Calculated properties

Crystal  Space group  Theory  Result
CsBaPtAu  Pmmn  r2SCAN meta-GGA  unit cell volume 272.4 Å³; number of formula units Z 2; volume per atom 34.05 Å³
NaLa2Sb2TeSeI  P4/nmm  r2SCAN+rVV10  unit-cell volume (Z = 2) 477.3 Å³
ordered HgS0.5Se0.5  R3m  DFT (PBEsol)  unit cell volume (hexagonal axes, 12 atoms) 324.7 Å³
Ti2NbRu3  P4/mmm  DFT (PBE)  cell volume 90.34 Å³; number of formula units Z 1; volume per atom 15.06 Å³
CuSnO2  P4mm  DFT-LDA  cell volume V 58.14 Å³; number of atoms in the cell 4
NaLa3GeTe3  I4132  r2SCAN+rVV10  volume of the conventional unit cell 2118 Å³; number of atoms in the cell 64
KSmSe2  R-3m  PET-OMat-S (machine-learned potential)  cell volume V (hexagonal axes) 369.9 Å³; number of formula units Z 3
Zr3Ti3Sn2Si  P-62m  DFT (PBEsol)  unit cell volume (Z = 1) 173.4 Å³
LaRu2Ga2C  P4/mmm  r2SCAN+SOC  volume of the unit cell 96.42 Å³; number of atoms in the cell 6
Ge2SiN4  P21/m  DFT (PBEsol)  unit cell volume 164.1 Å³; number of atoms in the cell 14; volume per atom 11.72 Å³
La2Ag4ZnIn3  Amm2  r2SCAN meta-GGA  unit cell volume 474.1 Å³; number of formula units Z 2
SnHf2GeO8  P2  r2SCAN meta-GGA  unit cell volume 135.1 Å³; number of formula units Z 1
IrRhSn4  P4/mmm  PET-OMat-S (machine-learned potential)  volume of the unit cell 132.5 Å³; number of atoms in the cell 6
UCuAs2  P4/nmm  r2SCAN meta-GGA  cell volume V (8 atoms) 151.8 Å³
Pt4Co4Ge  I4/mmm  r2SCAN meta-GGA  unit cell volume 240.2 Å³; number of formula units Z 2
Cr2Rh3Ir4  C2/m  r2SCAN meta-GGA  volume of the unit cell 247.5 Å³; number of atoms in the cell 18; volume per atom 13.75 Å³